Simulation summary

Crystal  Symmetry  Method  Lowest zone-centre optic mode frequency (negative when imaginary) [cm⁻¹]
ZnIn2GeN4  I-42m  SevenNet-l3i5 (machine-learned potential)  127.3
Hg5ZnS5Te  Cm  GGA-PBEsol  -66.78